DFT results

* Co3GaAl3 (R-3m): PBEsol+DMFT largest lasting moment of a d shell in the paramagnet 0.230 μB, largest instantaneous moment of a d shell 1.325 μB, mass enhancement of the quasiparticles 1.506
* NiPd4In (Cmmm), pressurized to 6 GPa: PBEsol+DMFT largest lasting moment of a d shell in the paramagnet 0.710 μB, largest instantaneous moment of a d shell 1.048 μB
* Na4MoN2O2 (P-1): PBEsol+DMFT largest lasting moment of a d shell in the paramagnet 0.047 μB, largest instantaneous moment of a d shell 1.636 μB
* NbRhAu (I4mm): PBEsol+DMFT largest lasting moment of a d shell in the paramagnet 0.095 μB, largest instantaneous moment of a d shell 1.720 μB, mass enhancement of the quasiparticles 1.125
* ZrNiAs (Cmcm), ε_biax = +0.8% in the (001) plane: PBEsol+DMFT largest lasting moment of a d shell in the paramagnet 0.069 μB, largest instantaneous moment of a d shell 1.043 μB, mass enhancement of the quasiparticles 1.115
* Cs4CrTe4 (I-42m): PBEsol+DMFT largest lasting moment of a d shell in the paramagnet 2.505 μB, largest instantaneous moment of a d shell 2.913 μB
* MnRh4AuGa2 (P4/mmm), substitutional Al impurity at the Ga site (Al_Ga) (next to 4 Au and 8 Rh), 1/8 substitution: PBEsol+DMFT largest lasting moment of a d shell in the paramagnet 3.393 μB, largest instantaneous moment of a d shell 3.604 μB
* Nb2Fe (I4/mmm): PBEsol+DMFT largest lasting moment of a d shell in the paramagnet 0.852 μB, largest instantaneous moment of a d shell 1.940 μB, mass enhancement of the quasiparticles 1.953
* FeGaO4 (I41md): PBEsol+DMFT largest lasting moment of a d shell in the paramagnet 2.848 μB, largest instantaneous moment of a d shell 3.114 μB
* NaMoAl2F6 (Fm-3m): PBEsol+DMFT largest lasting moment of a d shell in the paramagnet 2.847 μB, largest instantaneous moment of a d shell 2.947 μB
* Ti2ZrMoS8 (P2/m): PBEsol+DMFT largest lasting moment of a d shell in the paramagnet 0.762 μB, largest instantaneous moment of a d shell 1.943 μB, mass enhancement of the quasiparticles 1.551
* Ru2Ge3 (R-3c), -0.5% biaxial strain in the (10-10) plane: PBEsol+DMFT largest lasting moment of a d shell in the paramagnet 0.000 μB, largest instantaneous moment of a d shell 1.417 μB
* Mn4Ru8SbAs3 (Pm-3m), -2.25% uniaxial strain along [001]: PBEsol+DMFT largest lasting moment of a d shell in the paramagnet 3.563 μB, largest instantaneous moment of a d shell 3.718 μB
* Ni5Ag3 (Fmmm), -2.4% uniaxial strain along [100]: PBEsol+DMFT largest lasting moment of a d shell in the paramagnet 0.455 μB, largest instantaneous moment of a d shell 1.021 μB, mass enhancement of the quasiparticles 3.059
* CrFe4Rh (F-43m), substitutional Ni impurity at the Rh site (Ni_Rh), 1/4 substitution: PBEsol+DMFT largest lasting moment of a d shell in the paramagnet 1.323 μB, largest instantaneous moment of a d shell 2.595 μB
* CoSi (cobalt monosilicide) (P63/mmc): PBEsol+DMFT largest lasting moment of a d shell in the paramagnet 0.086 μB, largest instantaneous moment of a d shell 1.325 μB, mass enhancement of the quasiparticles 1.238
* FePd (I41/amd), +0.5% biaxial strain in the (001) plane: PBEsol+DMFT largest lasting moment of a d shell in the paramagnet 2.773 μB, largest instantaneous moment of a d shell 2.911 μB
* HfMnTe4 (P-3m1): PBEsol+DMFT largest lasting moment of a d shell in the paramagnet 3.224 μB, largest instantaneous moment of a d shell 3.434 μB
* FeCo2Rh (I-4m2): PBEsol+DMFT largest lasting moment of a d shell in the paramagnet 1.801 μB, largest instantaneous moment of a d shell 2.401 μB
* Fe2PtAl3 (P4/mmm): PBEsol+DMFT largest lasting moment of a d shell in the paramagnet 0.338 μB, largest instantaneous moment of a d shell 1.635 μB, mass enhancement of the quasiparticles 1.439
* Ga2CrAlO6 (R3): PBEsol+DMFT largest lasting moment of a d shell in the paramagnet 2.936 μB, largest instantaneous moment of a d shell 3.066 μB
* (001) HfCoSi surface (Pnma), slab thickness = 3.5 Å: PBEsol+DMFT largest lasting moment of a d shell in the paramagnet 0.149 μB, largest instantaneous moment of a d shell 1.425 μB, mass enhancement of the quasiparticles 1.198
* Sn2CrTe2F2 (P-4m2): PBEsol+DMFT (remark: not the ground state) largest lasting moment of a d shell in the paramagnet 4.398 μB, largest instantaneous moment of a d shell 4.481 μB
* Ti2Ag (Cmmm): PBEsol+DMFT largest lasting moment of a d shell in the paramagnet 0.496 μB, largest instantaneous moment of a d shell 1.746 μB, mass enhancement of the quasiparticles 1.418
* TiTe3Se (Ama2): PBEsol+DMFT largest lasting moment of a d shell in the paramagnet 0.131 μB, largest instantaneous moment of a d shell 1.575 μB, mass enhancement of the quasiparticles 1.108
* breathing pyrochlore CuGaCr4S8: PBEsol+DMFT (remark: not the ground state) largest lasting moment of a d shell in the paramagnet 3.095 μB, largest instantaneous moment of a d shell 3.307 μB
* Mn3P (Cmcm), uniaxial strain ε = -0.8% along [010]: PBEsol+DMFT largest lasting moment of a d shell in the paramagnet 1.760 μB, largest instantaneous moment of a d shell 2.556 μB, mass enhancement of the quasiparticles 3.798
* MnFe2Ge (P4/mmm): PBEsol+DMFT largest lasting moment of a d shell in the paramagnet 2.377 μB, largest instantaneous moment of a d shell 2.870 μB
* Ta2VSi2C5 (P3m1): PBEsol+DMFT largest lasting moment of a d shell in the paramagnet 0.088 μB, largest instantaneous moment of a d shell 1.670 μB, mass enhancement of the quasiparticles 1.039
* MnPtTe (R3m), uniaxial strain ε = -1.5% along [1-100]: PBEsol+DMFT largest lasting moment of a d shell in the paramagnet 4.174 μB, largest instantaneous moment of a d shell 4.234 μB
* VHfS4 (I-4): PBEsol+DMFT largest lasting moment of a d shell in the paramagnet 1.055 μB, largest instantaneous moment of a d shell 1.891 μB, mass enhancement of the quasiparticles 1.958
* CoGe2 (cobalt digermanide) (Cmce): PBEsol+DMFT largest lasting moment of a d shell in the paramagnet 0.105 μB, largest instantaneous moment of a d shell 1.352 μB, mass enhancement of the quasiparticles 1.238